DFT results

rutile SnO2 (P4_2/mnm, no. 136), migration of the Mo interstitial, +3 charge state, unpaired electrons: 3 / r2SCAN (remark: At the lowest form or the saddle a carrier is only weakly bound, and spreads over much of the supercell; If the spin changes on the way, to 1 unpaired electrons, the barrier in r2SCAN could be as low as 1.38 eV; If the spin changes on the way, to 1 unpaired electrons, the barrier in HSE06 could be as low as 1.51 eV) / migration barrier (along [1 0 0]) 1.60 eV / upper bound on the migration barrier (in all three dimensions) 1.75 eV
ordered zincblende SiGe, migration of the K interstitial, +1 charge state / HSE06 / migration barrier (in all three dimensions) 1.52 eV
GaP, B migration by the interstitial mechanism, zinc-blende, charge +1 / HSE06 / migration barrier (in all three dimensions) 0.91 eV
rutile TiO2, migration of the C interstitial, +4 charge state / CCSD(T) embedded in RPA+ (remark: this method missed its lab check) / migration barrier (along [0 0 1]) 0.89 eV
ordered zincblende GaInAs2, migration of the C interstitial, neutral, unpaired electrons: 2 / RPA+ on HSE06's orbitals (remark: The search reached its limit of time before it had tried every likely hop, so a lower path is likelier than usual; In r2SCAN, with 0 unpaired electrons, a form that isn't compact lies up to 0.2 eV below the one that the barrier counts from; In r2SCAN, at the highest saddle, a mostly filled level lies 0.22 eV above the host's conduction edge, so with that method's gap the defect may not hold this charge there; In HSE06 the form with 0 unpaired electrons is 0.08 eV lower, and its own barrier is 0.68 eV; The program warned of gap_may_close) / migration barrier (within the (0 0 1) plane) 0.71 eV
corundum Al2O3 (R-3c, no. 167), V_Al-mediated Y_Al diffusion, -3 charge state / HSE06 / migration barrier (in all three dimensions) 2.39 eV / top of the highest hop in which the guest moves 2.39 eV